Computed values

## non-crystalline Al–O (40 at.% Al and 60 at.% O), interstitial cobalt (Co_i)
HSE06 results
remark: this method failed its lab check; a learned potential made the glass; often metastable
standard deviation of the (+3/+2) trap level above E_V among sites: 0.31 eV

## non-crystalline La–O (40 at.% La and 60 at.% O), strontium substitutional on lanthanum (SrLa)
HSE06 results
remark: this method failed its lab check; a learned potential made the glass
standard deviation of the (0/-1) trap level above E_V among sites: 0.18 eV